- Hg<sub>3</sub>Se<sub>2</sub>Cl<sub>2</sub> in I2<sub>1</sub>3, H<sub>i</sub> center, in the growth limit that most favours this defect: r2SCAN+rVV10 with HSE06 band edges defect formation energy E^f for a mid-gap Fermi level 0.91 eV
- Ag<sub>2</sub>SnTe<sub>2</sub>S in Cmc2<sub>1</sub>, Ag<sub>Sn</sub> center, in the growth limit that most favours this defect: r2SCAN+rVV10 with HSE06 band edges (remark: further charges may be stable) defect formation energy E^f for a mid-gap Fermi level 1.28 eV